InAl₄As₄P (#160); r2SCAN; lowest zone-center optical phonon frequency (negative if imaginary) 43.21 cm^-1; orientation-averaged phonon thermal conductivity at 300 K 24.41 W/m·K; κL (⊥ c, 300 K) 31.30 W/m·K; average κL at 300 K (isotopically pure) 24.43 W/m·K